Computed values

We ran r²SCAN on Hf3CoRh2Bi3 [Pnma] and found that its V/N is 20.5 Å³ per atom.